With r2SCAN, we obtain for LaRhTe (space group F-43m) a unit cell volume (Z = 4) of 306.6 Å³.
With PBEsol, we obtain for ZrNbCN (space group Pmma) a unit cell volume (8 atoms) of 91.26 Å³.
With PBEsol, we obtain for Ta2MoGe2Si4 (space group C2) a unit cell volume (18 atoms) of 260.7 Å³.
Calculations on Cs2PbF2I4 (space group I4/mmm) with PBEsol yield a volume of the conventional unit cell (18 atoms) of 713.1 Å³.
With AM05, we obtain for Al3ScN4 (space group P-43m) a conventional cell volume of 91.35 Å³, a number of formula units Z of 1 and a volume per atom of 11.42 Å³.
Calculations on Cs3RhI6 (space group C2/m) with r2SCAN+rVV10 yield a unit cell volume (Z = 2) of 912.8 Å³.
Calculations on PbSi4C5 (space group P3m1) with PBEsol yield a unit-cell volume of 117.3 Å³ and a number of formula units Z of 1.
Calculations on MgSc2B6 (space group P6/mmm) with PET-MAD-S 1.6 (machine-learned potential) yield a cell volume (9 atoms) of 88.81 Å³.
With r2SCAN, we obtain for SiO2 (space group C2) a cell volume V of 979.9 Å³ and a number of atoms in the cell of 72.
Calculations on GaAlN2 (space group P3m1) with PBE yield a volume of the conventional unit cell of 44.82 Å³, a number of formula units Z of 1 and a volume per atom of 11.20 Å³.
With MACE-MPA-0 (machine-learned potential), we obtain for Ta6CN5 (space group Amm2) a volume of the conventional unit cell of 272.3 Å³ and a number of atoms in the cell of 24.
With r2SCAN+rVV10, we obtain for MgSc2Se4 (space group R3m) a unit cell volume (hexagonal axes, 42 atoms) of 1042 Å³.
With r2SCAN, we obtain for Pd3Ag5 (space group Cmmm) a conventional cell volume of 260.6 Å³, a number of formula units Z of 2 and a volume per atom of 16.29 Å³.
Calculations on NaBaCeNbO6 (space group F-43m) with PBEsol yield a volume of the unit cell (Z = 4) of 593.3 Å³ and a volume per atom of 14.83 Å³.
Calculations on Ir2Pt (space group I4/mmm) with PET-MAD-S 1.6 (machine-learned potential) yield a cell volume of 87.53 Å³ and a number of formula units Z of 2.
Calculations on Sc2YInN4 (space group Pmm2) with PBE yield a cell volume V (Z = 1) of 102.2 Å³.
Calculations on Zr2TeSe (space group P-6m2) with BEEF-vdW yield a unit cell volume of 88.78 Å³ and a number of formula units Z of 1.
Calculations on Na3Cu(CO3)(PO4) (space group P21/m) with r2SCAN+U yield a unit cell volume of 297.2 Å³ and a number of formula units Z of 2.
Calculations on Li5(PO4)F2 (space group Amm2) with r2SCAN yield a unit cell volume of 217.4 Å³, a number of formula units Z of 2 and a volume per atom of 9.060 Å³.
With SevenNet-l3i5 (machine-learned potential), we obtain for SMoO6 (space group P21/m) a unit cell volume of 219.0 Å³ and a number of atoms in the cell of 16.
With EAM (force field), we obtain for Pt7Ag6 (space group R-3m) a unit-cell volume (hexagonal axes) of 629.0 Å³ and a number of formula units Z of 3.
With r2SCAN, we obtain for Sc3Cu2Ga3 (space group Cmcm) a volume of the unit cell of 553.0 Å³ and a number of atoms in the cell of 32.
With r2SCAN+rVV10, we obtain for ReMoO6 (space group P4212) a unit-cell volume (Z = 2) of 208.9 Å³.
With r2SCAN+rVV10, we obtain for Cu2ThTe3 (space group Cmcm) a cell volume (Z = 4) of 603.4 Å³.